Calculated properties

crystal, symmetry, case, functional, remark, total magnetic moment per atom [μB/atom]
GeS2, "Pnma, orthorhombic", -, r2SCAN+rVV10, -, 0.0
Fe4Mo3O14, "P42/mcm, tetragonal", -, r2SCAN+U, -, 0.0
MnIrO4, P2/m, -, rVV10, -, 0.4
Ta5VMo4, P4/mmm, -, r²SCAN, -, 0.0
Fe2Ni, P-3m1, -, r²SCAN, -, 2.1
Y2FeCoGe2C, Cm, -, r²SCAN, -, 0.0
Ra2GdNpO6, "Fm-3m, cubic", -, r2SCAN+U, -, 0.9
BiFeB2O6, "R-3, rhombohedral", -, r2SCAN-L, not the ground state, 0.5
Ag2MnSiS4, "I-42m, tetragonal", 120° spiral spin structure, GGA-PBEsol, -, 0.0
NaFeH3(11-20) surface, "P63/mmc, hexagonal", 5.0 Å thick film, HSE, "doubtful: the cells may be in different spin or electronic states, so their differences needn't come from the stated change", 0.4
BaNiN, "Pnma, orthorhombic", -, r²SCAN, -, 0.0
Sc2Rh, I4/mcm, -, r²SCAN, the magnetic order is undecided, 0.1
La3TiAl2O9, "P-3m1, trigonal", at 12 GPa, GGA-PBEsol, -, 0.1
TaNi2Se6, "C2/m, monoclinic", -, r2SCAN+rVV10, -, 0.1
chalcopyrite BeGeP2, -, -, HSE, -, 0.0
TmLa2O4I, P4/mmm, -, HSE, -, 0.2
NiTi2O5, "C2/c, monoclinic", -, r2SCAN+U, -, 0.0
Ni2Pt7, "P-31m, trigonal", -, r²SCAN, -, 0.0
Mn6RhAl, "Amm2, orthorhombic", -, r²SCAN, -, 1.0
VBPO, "P4/nmm, tetragonal", -, MS2, -, 0.6
CrOSe, "C2/m, monoclinic", -, r²SCAN, -, 0.0
MnNi5Ga6, "Immm, orthorhombic", -1% equibiaxial strain in (001), HSE, not the ground state; doubtful: it relaxed to a cell whose proportions differ from the given one's by over 8%, 0.4
In5Bi3O, I4/mcm, -, r2SCAN+rVV10, -, 0.0
CoAuS2, "R-3m, rhombohedral", -, r²SCAN, -, 0.0